First-principles data

[HSE06] MnNb4Ta3(110) surface (P4/mmm), 6.8 Å film (remark: doubtful: the cells may be in different spin or electronic states, so their differences needn't come from the stated change): net magnetic moment μ = 0.25 μB/atom
[r²SCAN] Ag16Al8In8OSe31 (P1): net magnetic moment μ = 0.00 μB/atom
[HSE06] Au2InTi3 (P4/mmm), at 16 GPa (remark: doubtful): net magnetic moment μ = 0.44 μB/atom
[r²SCAN] Pt8Sn (P-31m): net magnetic moment μ = 0.00 μB/atom
[HSE06] CdF6V (Fm-3m), spins ferromagnetic: net magnetic moment μ = 0.12 μB/atom
[r²SCAN] CoZn16Zr2 (R3m): net magnetic moment μ = 0.08 μB/atom
[PBEsol+SOC] Al4Co (R-3m): net magnetic moment μ = 0.11 μB/atom
[r²SCAN] Ce2Ni4GeSi3 (P-4m2): net magnetic moment μ = 0.00 μB/atom
[optB88-vdW] Cu5O8 (F-43m): net magnetic moment μ = 0.36 μB/atom
[BEEF-vdW] Co3Ru (P-6m2): net magnetic moment μ = 1.10 μB/atom
[r²SCANh] B4Rh2Ru2Sr (P-4): net magnetic moment μ = 0.00 μB/atom
[r²SCAN+U] BiNiO6Pt (P4_2nm): net magnetic moment μ = 0.00 μB/atom
[HSEsol] Ag2Cr2Se6Ti(10-10) surface (P-31m), 16.3 Å film: net magnetic moment μ = 0.55 μB/atom
[r²SCAN] As2LiSn2 (R-3m): net magnetic moment μ = 0.00 μB/atom
[r²SCAN] FeRuRhGa (F-43m): net magnetic moment μ = 1.05 μB/atom
[r²SCAN] C4NTi4W (R-3m): net magnetic moment μ = 0.00 μB/atom
[r²SCAN] FeRu5Al6 (Immm): net magnetic moment μ = 0.00 μB/atom
[r²SCAN+U] Ba4CaCu2V4F28 (C2): net magnetic moment μ = 0.10 μB/atom
[HSE06] B7Ga24N32Rh (P1): net magnetic moment μ = 0.00 μB/atom
[r²SCAN] LaCmBr3Cl3 (P-6), -1.5% uniaxial strain along [11-20]: net magnetic moment μ = 0.88 μB/atom
[r²SCAN] AgAlCa (P-6m2): net magnetic moment μ = 0.00 μB/atom
[r²SCAN] CaMnAl11 (C2/m): net magnetic moment μ = 0.00 μB/atom
[LDA] Co2RhTi3 (P4/mmm): net magnetic moment μ = 0.00 μB/atom
[r²SCAN] Fe2Mg (P6_3/mmc): net magnetic moment μ = 1.65 μB/atom